When Ga2Sn2O7 [P2_1/c] is calculated with r2SCAN+rVV10, the volume of the unit cell (Z = 2) is 295.7 Å³ and the volume per atom is 13.44 Å³.
We ran r²SCAN on CaFeAl2 [Cmcm] and found that its unit cell volume is 312.0 Å³ and its number of formula units Z is 4.
We ran CHGNet 0.3.0 (machine-learned potential) on half-Heusler TaFeSb [F-43m] and found that its cell volume V (Z = 4) is 215.2 Å³.
When WNi [P4/mmm] is calculated with PW91, the volume of the conventional unit cell (Z = 1) is 26.89 Å³.